Within HSE, RuPd2Si4 [R-3m] is found to have a unit cell volume (hexagonal axes, Z = 3) of 320.6 Å³.
Within GGA-PBEsol, Er3AlN [Pm-3m] is found to have a unit cell volume (Z = 1) of 105.1 Å³ and a volume per atom of 21.03 Å³.
orthorhombic VAlF₅ [Immm] was studied in HSE, where its unit cell volume (14 atoms) equals 168.0 Å³.
tetragonal RuPd₈ [I4/mmm] was studied in r²SCAN+D3(BJ)-ATM, where its unit cell volume (18 atoms) equals 267.1 Å³.
tetragonal TiMnAl₂ [P4/mmm] was studied in MACE-MPA-0 (machine-learned potential), where its unit cell volume (4 atoms) equals 59.55 Å³ and its volume per atom equals 14.89 Å³.
Within PET-OMAD-S (machine-learned potential), tetragonal Rb₂CuAuI₆ [I4/mmm] is found to have a unit cell volume (Z = 2) of 749.3 Å³.
Within GGA-PBE, cubic Tm₃La₂Co₃Ga₂ [I2₁3] is found to have a unit cell volume of 842.0 Å³, a number of atoms in the cell of 40 and a volume per atom of 21.05 Å³.
Within r²SCAN, trigonal TaBe₂C₂ [P3̄m1] is found to have a unit cell volume (Z = 1) of 42.85 Å³ and a volume per atom of 8.570 Å³.
Within HSE, orthorhombic RuAu [Fddd] is found to have a unit cell volume (Z = 8) of 241.3 Å³.
rhombohedral Pt₃Se₈ [R3̄] was studied in r²SCAN-L, where its unit cell volume (hexagonal axes, Z = 3) equals 707.7 Å³.
Within PET-OMAD-S+D3(BJ) (machine-learned potential), wurtzite InAs is found to have a unit cell volume of 109.5 Å³, a number of atoms in the cell of 4 and a volume per atom of 27.37 Å³.
Within HSE06+D3, monoclinic C₆HCl₂N₃O₆ [C2] is found to have a unit cell volume of 496.6 Å³ and a number of formula units Z of 2.
Within r²SCAN+rVV10, SrCuSb [P63/mmc] is found to have a unit cell volume of 154.0 Å³ and a number of atoms in the cell of 6.
Within rVV10, α-BeCl₂ is found to have a unit cell volume (12 atoms) of 258.8 Å³.
Sc2CuInO5 [P3m1] was studied in MACE-MPA-0 (machine-learned potential) (remark: doubtful: it relaxed to a cell whose proportions differ from the given one's by over 8%), where its unit cell volume (Z = 1) equals 125.1 Å³.
Within GGA-PBEsol, orthorhombic Ga₃InP₃Sb [Amm2] is found to have a unit cell volume of 373.6 Å³ and a number of atoms in the cell of 16.
Within r²SCAN+U, monoclinic VSbO₅ [C2/c] is found to have a unit cell volume of 402.9 Å³ and a number of formula units Z of 4.
rhombohedral BePb₄SSe₄ [R3m] was studied in PET-OMat-S (machine-learned potential), where its unit cell volume (hexagonal axes, 30 atoms) equals 984.4 Å³.
YZr3 [P4/mmm] was studied in HSE12, where its unit cell volume (Z = 1) equals 103.5 Å³.
Within r²SCAN, hexagonal Ti₄AuAsO₂ [P6̄m2] is found to have a unit cell volume (Z = 1) of 106.5 Å³.
Within LDA, cubic ordered Cs₀.₂₅K₀.₇₅Cl [Im3̄m] is found to have a unit cell volume (16 atoms) of 420.4 Å³ and a volume per atom of 26.28 Å³.
Within r²SCAN, CsTaO3 [Cmmm] is found to have a unit cell volume (Z = 4) of 298.4 Å³ and a volume per atom of 14.92 Å³.
Within r²SCAN, Pt2As2N [P-3m1] is found to have a unit cell volume of 89.80 Å³, a number of atoms in the cell of 5 and a volume per atom of 17.96 Å³.
Within HSE, Al2B2PAs3 [Cm] is found to have a unit cell volume of 277.7 Å³ and a number of atoms in the cell of 16.
monoclinic AlInGa₆N₈ [Cm] was studied in GGA-PBEsol, where its unit cell volume equals 374.9 Å³ and its number of formula units Z equals 2.
tetragonal Ca₂Ag₂SeTeF₂ [P4mm] was studied in r²SCAN, where its unit cell volume equals 156.6 Å³, its number of formula units Z equals 1 and its volume per atom equals 19.57 Å³.
Within HSE12s, AuAg2Sn4 [C2/m] is found to have a unit cell volume (Z = 2) of 329.5 Å³.
monoclinic Cu₂WMoO₈ [C2/m] was studied in r²SCAN, where its unit cell volume equals 640.3 Å³ and its number of formula units Z equals 4.
Within r²SCAN+D3(BJ)-ATM, tetragonal Sr₂LaAgF₈ [I4/mmm] is found to have a unit cell volume (24 atoms) of 383.2 Å³.
Within r²SCAN, monoclinic MnCoP₈ [C2/c] is found to have a unit cell volume of 586.8 Å³ and a number of atoms in the cell of 40.
tetragonal Ag₂CdSiTe₄ [I4̄2m] was studied in GGA-PBEsol, where its unit cell volume equals 489.0 Å³ and its number of formula units Z equals 2.
Within r²SCAN+rVV10, rhombohedral Cs₂SnGeBr₆ [R3m] is found to have a unit cell volume (hexagonal axes) of 1085 Å³ and a number of formula units Z of 3.